We ran SevenNet-0 (machine-learned potential) on Sr3TaVO8 in R3m, rhombohedral and found that its unit-cell volume (hexagonal axes) is 607.4 Å³ and its number of atoms in the cell is 39.
We ran r2SCAN meta-GGA on Hf3C2P2 in P-3m1, trigonal and found that its unit cell volume is 104.7 Å³, its number of formula units Z is 1 and its volume per atom is 14.96 Å³.